tetragonal GaInCdTe4 [#82] / at 0 K, r2SCAN+rVV10 / max. clamped EO coefficient r_ij 6.75 pm/V / maximum clamped electro-optic figure of merit n³r 164.0 pm/V / maximum clamped EO figure of merit n³r/ε_r (ε_r in the field direction) 14.56 pm/V